Simulation summary

r2SCAN+rVV10 gives the Ag₂SiTe₃ (100) surface (space group P2₁/c) (terminated by AgTe over Ag) a computed band gap at the surface of 0.76 eV.
DFT (r2SCAN) predicts that the SrSnSiS₄ (101̄) surface (space group P2₁/m) (terminated by Sr over S) has a computed band gap at the surface of 2.16 eV.
r2SCAN+rVV10 predicts that the silver dicyanamide (011) surface (space group Pnma) (terminated by CN₂ over AgC) has a computed band gap at the surface of 3.77 eV.
DFT (r2SCAN) predicts that the (001) surface of SrPt2S4 (space group P21/m) (ending in half a plane of Sr2S2 over S) has a computed band gap at the surface of 1.33 eV.
r2SCAN+rVV10 predicts that the (0001) surface of β-GaS (space group P63/mmc) (ending in S over Ga) has a computed band gap at the surface of 1.86 eV.
DFT (r2SCAN) gives the SmMg₂H₇ (001) surface (space group P4₁2₁2) (terminated by a half layer of H over Mg, H, SmH₃, H, Mg, 2 H, Mg, H, SmH₃, H, Mg, 2 H, Mg, H, SmH₃, H, Mg and 2 H) (remark: 4f levels left out) a computed band gap at the surface of 2.56 eV.
r2SCAN+rVV10 gives the (110) surface of Tl2PtCl6 (space group Fm-3m) (ending in 2 Cl over Tl2PtCl2) a computed band gap at the surface of 1.53 eV.
r2SCAN+rVV10 gives the (100) surface of Ba6Te2Se3S (space group C2/m) (ending in Ba2TeSe over Ba2SeS) a computed band gap at the surface of 1.84 eV.
r2SCAN+rVV10 predicts that the (101) surface of Rb2MoS4 (space group Pnma) (ending in Rb over 2 S, S, Mo, Rb, RbS2 and S) has a computed band gap at the surface of 1.56 eV.
DFT (r2SCAN) predicts that the Mg₂GaVN₄ (100) surface (space group Pmn2₁) (terminated by a half layer of Mg₂N₂ over GaVN₂, Mg₂N₂ and GaVN₂) has a computed band gap at the surface of 2.44 eV.
r2SCAN+rVV10 gives the NaP₁₅ (001) surface (space group P1̄) (terminated by P over 2 P, 2 P, P and P) a computed band gap at the surface of 1.53 eV.
DFT (r2SCAN) gives the YSc₃(BO₃)₄ (11̄2) surface (space group P1̄) (terminated by 3 O over O) a computed band gap at the surface of 4.28 eV.
DFT (r2SCAN) predicts that the (010) surface of α-FeP4 (space group P21/c) (ending in 2 P over Fe, 2 P, 2 P, Fe, 2 P, 2 P and Fe) has a computed band gap at the surface of 0.75 eV.
r2SCAN+U gives the CaCo₂F₆ (101̄0) surface (space group P3̄1m) (terminated by CoF₂ over CaF₂) a computed band gap at the surface of 3.31 eV.
DFT (r2SCAN) predicts that the (011) surface of Ca4MgS5 (space group Immm) (ending in half a plane of Mg over S) has a computed band gap at the surface of 2.79 eV.
DFT (r2SCAN) predicts that the ordered inverse spinel magnesium orthostannate (100) surface (space group P4₁22) (terminated by a half layer of O over a half layer of Mg, a half layer of O and MgSn) has a computed band gap at the surface of 2.07 eV.
r2SCAN+rVV10 predicts that the InAlSb₂ (001) surface (space group P4̄m2) (terminated by a half layer of In over Sb) has a computed band gap at the surface of 0.63 eV.
DFT (r2SCAN) gives the NaBeAs (112̄4) surface (space group P6₃/mmc) (terminated by NaBeAs over NaBeAs) a computed band gap at the surface of 1.66 eV.